Simulation summary

compound & space group & theory & result \\
\hline
SrWO$_4$(001) on top of K$_2$HgO$_2$(001) & - & r2SCAN+rVV10 with HSE06 band edges & valence offset (film less substrate) -2.21 eV; conduction offset (film less substrate) 0.45 eV \\
Rb$_8$C$_2$I$_3$Br$_3$ & R-3m, rhombohedral & r²SCAN & magnetic moment 0.00 μB/atom \\
Fe$_8$O$_9$ & P-1, triclinic & r2SCAN+U & electrons per atom (filled shells, Fe 3d) 6.1; band centre from the valence band top (filled shells, Fe 3d) -4.26 eV; electrons per atom (filled shells, O 2p) 5.2; band centre from the valence band top (filled shells, O 2p) -4.23 eV \\
MgCrTeO$_6$ & P312, trigonal & HSE & magnetic moment 0.22 μB/atom \\